1. Ga3LuO6 [Cm]: PBEsol (remark: doubtful: it relaxed to a cell whose proportions differ from the given one's by over 8%) cell volume 241.3 Å³, number of formula units Z 2